First-principles data

| Formula | Functional | Interfacial distance [angstrom] |
|---|---|---|
| Al(111) on SrF2(111) (fluorite structure) | r2SCAN+rVV10 | 2.45 |
| Pd (001)/MgO (001) interface | r2SCAN+rVV10 | 2.47 |
| In(101) on Al2O3(0001) (corundum structure) | r2SCAN+rVV10 | 2.44 |
| Sr(111) on SrO-ended SrTiO3(001) (cubic perovskite structure) | r2SCAN+rVV10 | 2.35 |
| TiAl (101)/BaO-terminated BaZrO₃ (001) interface | r2SCAN+rVV10 | 2.69 |
| Cu (001)/Mg₂SiO₄ (100) interface | r2SCAN+rVV10 | 2.10 |
| NiAl (110)/NaTaO₃ (010) interface | r2SCAN+rVV10 | 2.39 |
| Mo (110)/tetragonal zirconia-structured ZrO₂ (101) interface | r2SCAN+rVV10 | 1.51 |
| Ag (111)/Na₂O (111) interface | r2SCAN+rVV10 | 2.88 |
| Cu(001) on ZrO2(210) (polar orthorhombic hafnia structure) | r2SCAN+rVV10 | 1.78 |
| Os (0001)/rutile-structured TiO₂ (100) interface | r2SCAN+rVV10 | 1.79 |
| Co (0001)/NbN (110) interface | r2SCAN+rVV10 | 2.08 |